tetragonal Ti4CaO9 (P4/n); the Bethe-Salpeter equation (on r2SCAN's bands); BSE-calculated electron–hole binding energy of the lowest-lying spin-singlet exciton: 0.978 eV; singlet–triplet energy gap ΔE_ST: 108.6 meV; first bright exciton's oscillator strength in its most strongly absorbed polarisation: 0.41 per nm³; total oscillator strength of the lowest bright exciton: 0.27 per nm³; energy of the first non-dark singlet exciton relative to the lowest singlet: 7 meV; splitting between the lowest singlet and the lowest bright exciton: 7 meV
orthorhombic Sn2CaO4 (Imma); the Bethe-Salpeter equation (on r2SCAN's bands); BSE-calculated electron–hole binding energy of the lowest-lying spin-singlet exciton: 0.395 eV; singlet–triplet energy gap ΔE_ST: 132.7 meV; first bright exciton's oscillator strength in its most strongly absorbed polarisation: 1.0 per nm³; total oscillator strength of the lowest bright exciton: 0.34 per nm³; energy of the first non-dark singlet exciton relative to the lowest singlet: 144 meV; splitting between the lowest singlet and the lowest bright exciton: 144 meV
NH4Na2Tl3Be2InAlF14 (P1), gap: G0W0; the Bethe-Salpeter equation (on r2SCAN's bands); BSE-calculated electron–hole binding energy of the lowest-lying spin-singlet exciton: 1.229 eV; splitting between the lowest singlet and the lowest bright exciton: 0.000 meV; energy of the first non-dark singlet exciton relative to the lowest singlet: 0.000 meV; total oscillator strength of the lowest bright exciton: 1.65 per nm³; first bright exciton's oscillator strength in its most strongly absorbed polarisation: 4.9 per nm³; singlet–triplet energy gap ΔE_ST: 1620.7 meV
β-antimony(III) bromide; the Bethe-Salpeter equation (on r2SCAN's bands); BSE-calculated electron–hole binding energy of the lowest-lying spin-singlet exciton: 0.622 eV; splitting between the lowest singlet and the lowest bright exciton: 0.000 meV; energy of the first non-dark singlet exciton relative to the lowest singlet: 0.000 meV; total oscillator strength of the lowest bright exciton: 0.77 per nm³; first bright exciton's oscillator strength in its most strongly absorbed polarisation: 2.3 per nm³; singlet–triplet energy gap ΔE_ST: 521.0 meV
monoclinic SbOCl2 (Cm); the Bethe-Salpeter equation (on r2SCAN's bands); BSE-calculated electron–hole binding energy of the lowest-lying spin-singlet exciton: 0.394 eV; singlet–triplet energy gap ΔE_ST: 99.9 meV; first bright exciton's oscillator strength in its most strongly absorbed polarisation: 13.5 per nm³; total oscillator strength of the lowest bright exciton: 4.51 per nm³; energy of the first non-dark singlet exciton relative to the lowest singlet: 0.000 meV; splitting between the lowest singlet and the lowest bright exciton: 0.000 meV